Calculated properties

LaTm3S6 (No. 11)
functional: r²SCAN
remark: 4f levels left out
ΔE_hull: 0.0 meV/atom
density: 5.99 g cm⁻³

Lu9ZnGa2 (No. 65), in the Y9ZnGa2 lattice
functional: optPBE-vdW
DOS within ~0.4 eV of EF: 1.094 states/eV per atom

Y2RhGe2 (No. 12)
functional: r²SCAN
elastic modulus c44: 58.0 GPa
elastic modulus c55: 59.3 GPa
elastic modulus c66: 59.8 GPa
elastic modulus c15: -1.9 GPa
elastic modulus c25: 9.8 GPa
elastic modulus c35: 10.0 GPa

LiGeCl3 (No. 160)
functional: r²SCAN+rVV10
electron effective mass in the ab plane: 0.92 m_0
electron effective mass along the c axis: 1.4 m_0

KInMo2O8 (No. 164)
functional: r²SCAN
theoretical minimum direct energy gap: 4.604 eV

TaS2, sheet, two layers, turned 180°, S over Ta
functional: r²SCAN+D3(BJ)
DOS within ~0.2 eV of EF: 0.758 states/eV per atom
binding energy per unit area between the two layers: 0.410 J/m²

Ti3Zn2Ga (No. 123)
functional: PET-OMat-S (machine-learned potential)
volume: 16 Å^3/atom

Gd2WO6 (No. 15)
functional: r²SCAN
B0: 125 GPa

CaMn3Cl8 (No. 166)
functional: r²SCAN+U+rVV10
critical temperature for antiferromagnetic order: 6.3 K
mean-field ordering temperature: 12 K
Curie-Weiss temperature θCW: 8.8 K
spin-wave bandwidth: 2.3 meV
maximum spin wave speed c_max: 0.16 km/s
minimum magnon velocity v_min: 0.11 km/s

Cs3Sc2NpTe6 (No. 12)
functional: r²SCAN+rVV10
Vzz at the Sc nucleus: 0.137 ×10²¹ V/m²
Sc-site field-gradient asymmetry parameter: 0.41
Sc NQCC (absolute value): 0.730 MHz
highest NQR transition frequency for Sc: 0.154 MHz

LiBaTe2 (No. 129)
functional: r²SCAN+rVV10
theoretical E_gap: 0.0 eV

DyPdPb (No. 189)
functional: r²SCAN
reflectance dip wavelength: 480 nm
dip reflectance: 43 %

La3FeInS7 (No. 173), at T = 300 K
functional: r²SCAN
50% quantile of the κL-weighted phonon frequency distribution: 30 cm-1
90% quantile of the κL-weighted phonon frequency distribution: 102 cm-1

C10H8O2 (No. 2)
functional: r²SCAN+rVV10 shifted to the HSE06 gap
direct optical absorption onset E_onset at 1 μm⁻¹: 3.84 eV
theoretical absorption threshold measured from the band-gap energy: 0.06 eV
direct optical absorption onset E_onset at 10 μm⁻¹: 3.86 eV
direct absorption coefficient at 589 nm: 0.00 per μm
maximum theoretical PV efficiency for a 0.5-micrometer-thick absorber (direct absorption only): 0.2 %

CsAgMoCl6 (P312)
functional: r²SCAN+U+rVV10
number of electrons in occupied 5p states per Cs atom: 6.0
VBM-referenced center of mass of the occupied Cs 5p partial DOS: -7.19 eV
number of electrons in occupied 4d states per Ag atom: 9.9
VBM-referenced center of mass of the occupied Ag 4d partial DOS: -1.68 eV
number of electrons in occupied 4d states per Mo atom: 4.4
number of electrons in occupied 3p states per Cl atom: 5.5

C14H18N4O12Zn (No. 2)
functional: r²SCAN+rVV10
elastic modulus c45: 6.9 GPa
elastic modulus c46: 5.0 GPa
elastic modulus c56: 5.5 GPa

I4/mmm Sr2TiO4(001) on P-4m2 CdZnTe2(001) [zincblende (100)]
functional: r²SCAN+rVV10
work per unit area to separate the interface into two free surfaces: 0.78 J/m²
shortest nearest-neighbour distance across the interface: 1.90 Å
interfacial dipole: -2.49 eV

Ag2MgGeTe4 (No. 82), temperature: 300
functional: r²SCAN
lattice thermal conductivity along the c axis at 300 K (BTE, r2SCAN): 1.06 W/(m·K)

cubic Cs3Sb (Fm-3m)
functional: r²SCAN+rVV10
B/G ratio: 2.33
P-wave velocity VP: 2.14 km/s
shear wave velocity: 1.12 km/s
Debye velocity: 1.25 km/s
θD: 103 K
minimum lattice thermal conductivity κ_min: 0.19 W/(m·K)

RbTbSe2(0001) (R-3m) on a MoS2(0001) (P63/mmc) substrate
functional: r²SCAN+rVV10
work per unit area to separate the interface into two free surfaces: 0.302 J/m²
shortest nearest-neighbour distance across the interface: 3.39 Å
interfacial dipole: -2.71 eV

Mg2Cu6Al5 (No. 200)
functional: r²SCAN
imaginary part of the dielectric constant due to interband transitions at 0.5 eV: 87
imaginary part of the dielectric constant due to interband transitions at 0.75 eV: 58
imaginary part of the dielectric constant due to interband transitions at 1 eV: 47
imaginary part of the dielectric constant due to interband transitions at 1.25 eV: 38
imaginary part of the dielectric constant due to interband transitions at 1.5 eV: 28
imaginary part of the dielectric constant due to interband transitions at 2 eV: 28

Ni(O2)2(SO4)2 (No. 2)
functional: HSE
max abs(m) in O atomic spheres: 0.56 μB

MgAs2O4 (No. 135)
functional: r²SCAN
rms vibrational amplitude of magnesium along a single axis at T = 298 K: 0.084 Å
rms vibrational amplitude of arsenic along a single axis at T = 298 K: 0.086 Å
rms vibrational amplitude of oxygen along a single axis at T = 298 K: 0.099 Å

Ca5As3F (No. 140)
functional: HSE06+SOC
Seebeck coefficient S of the undoped material at 900 K: -61 μV/K

Pb2SiGe3 (Cm)
functional: HSE
theoretical E_gap: 0.0 eV

MgIn3As3Te (No. 160), (11-20) slab
functional: r²SCAN+rVV10
surface formation energy: 0.6 J/m²

MgLa2GeO6 (R-3)
functional: r²SCAN
remark: doubtful: two programs disagree under PBEsol
extraordinary minus ordinary refractive index: -0.040

SnSi3C (No. 8), neutral Si-site vacancy (site 4 of 6), simulation box of 30 atoms
functional: r²SCAN
avg. 1NN radial relaxation around the defect (+ outward, − inward): -0.589 Å
greatest distance moved by any host atom: 2.021 Å

AgAlP2Se6 (No. 5)
functional: r²SCAN and r²SCAN+rVV10
remark: signs depend on the cell's orientation
optical-phonon contribution to the Pockels tensor element r12: 0.29 pm/V
optical-phonon contribution to the Pockels tensor element r61: 0.30 pm/V
optical-phonon contribution to the Pockels tensor element r22: -0.19 pm/V
optical-phonon contribution to the Pockels tensor element r32: 0.33 pm/V
optical-phonon contribution to the Pockels tensor element r43: 0.04 pm/V
optical-phonon contribution to the Pockels tensor element r41: 0.14 pm/V

SnSO4 (Pnma), (100) surface, ending in O (out of SO) over S (out of SO) and 2 O
functional: r²SCAN+rVV10
surface formation energy: 0.4 J/m²

V3GaC (No. 63)
functional: r²SCAN
root-mean-square displacement of vanadium atoms along a at 298 K: 0.058 Å
rms vibrational amplitude of V in the b direction at 298 K: 0.069 Å
square root of the c-axis mean-square displacement (MSD) of V at 298 K: 0.066 Å
root-mean-square displacement of gallium atoms along a at 298 K: 0.073 Å
rms vibrational amplitude of Ga in the b direction at 298 K: 0.065 Å
square root of the c-axis mean-square displacement (MSD) of Ga at 298 K: 0.064 Å

Sc3CoIn2 (P4/mmm), (110) surface, 4.5 Å film
functional: PBEsol+DMFT
maximum dynamically screened moment of a d shell in the paramagnetic state: 0.265 μB
highest instantaneous on-site magnetic moment of the d electrons: 1.471 μB
quasiparticle mass enhancement: 1.129